Calculated properties

crystal & symmetry & case & functional & remark & result \\
\hline
Au$_{4}$SnSb & C2/m & - & r2SCAN & - & absorption cross section per particle volume (C$_{abs}$/V) for a small sphere immersed in water, 400 to 700 nm 11 μm²/μm³; absorption cross section per particle volume (C$_{abs}$/V) for a small sphere immersed in water, 700 to 1350 nm 2.0 μm²/μm³ \\
HfZr2S6 & C2/m & - & r2SCAN+rVV10 & - & u$_{rms}$(S) along a at 298 K 0.094 Å; rms displacement of S along the b axis at 298 K 0.083 Å; square root of the c-axis mean-square displacement (MSD) of S at 298 K 0.091 Å \\
NbGeSb & P4/nmm & - & r2SCAN & - & density of states at the Fermi level with spin-orbit coupling 0.23 per eV per atom \\
Rb$_{3}$MnCl$_{7}$ & P4/mbm & - & r2SCAN+U+rVV10 & - & N$_{v}$ at room temperature 1.6e+21 per cm³; separation of the two highest valence bands in the VBM spin channel 0.00 eV; E$_{VBM}$ − E$_{VBM}$(opposite spin) 0.02 eV \\
Y$_{3}$ScSn$_{2}$C & Immm & - & r2SCAN & - & elastic stiffness constant C$_{44}$ 35.5 GPa; elastic stiffness constant C$_{55}$ 32.8 GPa; elastic stiffness constant C$_{66}$ 63.5 GPa \\
B19 TiAu & Pmma & - & r2SCAN & - & electric field gradient V$_{zz}$ at Ti -1.19 ×10²¹ V/m²; quadrupole asymmetry parameter for titanium 0.93; Ti quadrupolar coupling constant C$_{Q}$ (absolute value) 7.09 MHz; highest nuclear quadrupole resonance frequency of titanium 1.38 MHz \\
Ca$_{3}$PtIn$_{3}$Ge$_{2}$ & P$\bar{6}$2m & - & r2SCAN & - & density of states at the Fermi level with spin-orbit coupling 0.25 per eV per atom \\
rhombohedral Al$_{2}$O$_{3}$(0001) grown on Ru(0001) & - & - & r2SCAN+rVV10 & an idealized interface; this method failed its lab check & inverse interface capacitance (electronic and ionic response) -1.2 m²/F; additional equivalent oxide thickness (EOT) including ionic relaxation -0.4 Å \\
FePaMoO$_{6}$ & P$\bar{3}$1c & - & r2SCAN+U & - & in-plane (ab) hole effective mass 1.9 m_0; hole effective mass along the c axis 1.2 m_0 \\
vysotskite (PdS) & P4$_{2}$/m & Pd vacancy ($\mathrm{V_{Pd}}$), lattice site 4j, frac. coords. 0.47 0.26 0, grown under conditions where the defect forms most readily & r2SCAN with HSE06 band edges & - & formation energy at the VBM for charge state +2 1.25 eV; formation energy at the VBM for charge state 0 1.99 eV; formation energy at the VBM for charge state -2 3.27 eV \\
CsAuSiS$_{3}$ & C2/m & - & r2SCAN+rVV10 & - & mean Cs Bader volume 38.5 Å3; mean Au Bader volume 31.1 Å3; mean Si Bader volume 5.7 Å3; mean S Bader volume 30.7 Å3 \\
Mg$_{4}$In$_{3}$ & P6$_{3}$/m & - & r2SCAN & - & imaginary dielectric function ε$_{2}$ (interband only) at 3 eV 3.9; imaginary dielectric function ε$_{2}$ (interband only) at 5 eV 0.86 \\
W$_{3}$Al$_{4}$Ge$_{2}$ & C2 & - & r2SCAN & - & d$_{NN}$(Al–Al) 2.60 Å; closest W–Ge contact distance 2.61 Å; closest Al–Ge contact distance 2.62 Å \\
BaLaAgSe3 & Cmcm & - & r2SCAN + spin-orbit coupling & - & Seebeck coefficient S$_{a}$ of the undoped material at 900 K -421 μV K⁻¹; intrinsic Seebeck coefficient along the b axis at 900 K -116 μV K⁻¹; Seebeck coefficient S$_{c}$ of the undoped material at 900 K -180 μV K⁻¹ \\
K$_{2}$HfF$_{6}$ & C2/c & - & r2SCAN & - & elastic stiffness constant C$_{46}$ -6.8 GPa \\
hexagonal CuSe & - & - & r2SCAN & - & width of the hyperbolic frequency range 0.24 eV; mean imaginary part of the interband dielectric function from 800 to 2500 nm 5.9 \\